Simulation summary

Q: What does r2SCAN give for Cr2TiTe4 (Cm, #8)?
A: The plasma frequency is 1.04 eV, the rms Fermi velocity is 1.94 ×10⁵ m/s, the resistivity times mean free path is 106 ×10⁻¹⁶ Ω m², the lowest plasma frequency is 0.91 eV, the highest plasma frequency is 1.19 eV and the resistivity times mean free path along best axis is 103 ×10⁻¹⁶ Ω m².

Task: estimate the r2SCAN result for Ti4Nb4Ir (I4/mmm, #139).
Answer: mean Bader charge (Ti) 0.95 e, mean Bader charge (Nb) -0.40 e and mean Bader charge (Ir) -2.20 e